Compound, Symmetry, Functional, Eu 5d PDOS at EF (states/eV/Eu atom), Eu 4f PDOS at EF (states/eV/Eu atom), Cu 3d PDOS at EF (states/eV/Cu atom), S 3p PDOS at EF (states/eV/S atom)
Eu2CuS3, Pnma, DFT (r2SCAN), 0.072, 2.71, 0.28, 0.28